{"compound": "C4H16In2N2Sb2Se7", "space_group": "C2/c", "method": "r²SCAN+rVV10", "E_form [eV/atom]": -0.31}
{"compound": "triclinic C10H15Cl2N3Zn", "space_group": "P-1", "method": "r²SCAN+rVV10", "E_form [eV/atom]": -0.23}
{"compound": "monoclinic gallium orthoniobate", "space_group": "P2/c", "method": "SevenNet-0 (machine-learned potential)", "E_form [eV/atom]": -2.28}
{"compound": "monoclinic RuV2O6", "space_group": "P2_1", "method": "r²SCAN+U", "E_form [eV/atom]": -2.07}
{"compound": "Cd15ReO8Te8", "space_group": "C2", "method": "r²SCANh", "E_form [eV/atom]": -0.69}
{"compound": "cubic HfMo", "space_group": "Pm-3m", "method": "r²SCAN", "E_form [eV/atom]": 0.06}
{"compound": "orthorhombic Sc2Cu", "space_group": "Cmcm", "method": "r²SCAN", "E_form [eV/atom]": -0.14}
{"compound": "monoclinic Cr3FeP4", "space_group": "Pm", "method": "r²SCAN", "E_form [eV/atom]": -0.48}
{"compound": "monoclinic Sc8Ag2In", "space_group": "C2/m", "method": "r²SCAN", "E_form [eV/atom]": -0.19}
{"compound": "tetragonal Y2PPo", "space_group": "I4_1/amd", "method": "r²SCAN", "E_form [eV/atom]": -1.48}
{"compound": "ZnCd5Se3Te3", "space_group": "Pm", "method": "WC", "E_form [eV/atom]": -0.35}
{"compound": "cubic HfAgAuIn", "space_group": "F-43m", "method": "r²SCAN", "E_form [eV/atom]": -0.26}
{"compound": "monoclinic Bi2PdIrO8", "space_group": "P2/m", "method": "r²SCAN", "E_form [eV/atom]": -0.82}
{"compound": "orthorhombic CaTm2O4", "space_group": "Cmcm", "method": "r²SCAN", "E_form [eV/atom]": -3.72}
{"compound": "orthorhombic Sr2IrPdN2", "space_group": "Pmmm", "method": "MACE-MPA-0 (machine-learned potential)", "E_form [eV/atom]": -0.50}
{"compound": "1T-palladium ditelluride", "method": "BLYP", "E_form [eV/atom]": -0.25, "experimental value": "formation enthalpy = -0.2617 eV/atom (298.15 K, solution calorimetry)"}